Simulation summary

tetragonal BaAg2SnSi (I4mm, #107); DFT (PBEsol); atomic volume 23 Å3/atom
monoclinic Sr2GdOsO6 (P2_1/c, #14), 189Os Mössbauer spectroscopy; r2SCAN meta-GGA; osmium isomer shift δ_IS (rel. to Ir-189 source) -0.10 mm/s
orthorhombic Cs2KAlBi2 (Ibam, #72); r2SCAN + spin-orbit coupling; VB spin splitting 0.00 meV; valence-band spin-splitting coefficient α 0.00 eV Å; SOC-induced conduction-band spin splitting 0.00 meV; spin-splitting coefficient α for conduction electrons 0.00 eV Å
Ba8PtAu3 (C222); r2SCAN meta-GGA; ρλ figure of merit along the worst transport axis 42.1 ×10⁻¹⁶ Ω m²
rhombohedral Rb5CuP2 (R-3m, #166); r2SCAN+rVV10; d_NN(Cu–P) 2.21 angstrom; d_NN(Rb–Cu) 3.43 angstrom; d_NN(Rb–P) 3.45 angstrom; smallest rubidium–rubidium separation d_min 3.59 angstrom
cubic rubidium magnesium trifluoride, T = 600 K; r2SCAN meta-GGA; ω at 50% κ_ph accumulation (100 nm grains) 117 cm^-1; ω at 90% κ_ph accumulation (100 nm grains) 304 cm^-1
tetragonal InGaB2N4 (I-42m, #121); r2SCAN meta-GGA; lowest zone-center optical phonon frequency (negative if imaginary) 209.2 cm^-1; mean high-frequency relative permittivity 5.868; isotropically averaged refractive index n(λ → ∞) 2.422; n_e − n_o 0.112
monoclinic CuNbO3 (P2_1/c, #14); r2SCAN meta-GGA; C11 252 GPa; C12 171 GPa; C13 150 GPa; C22 285 GPa; C23 146 GPa; C33 226 GPa